First-principles data

cubic Ga2RhRu [Fm-3m]; DFT (r2SCAN); energy required to release solid Ga 0.78 eV/atom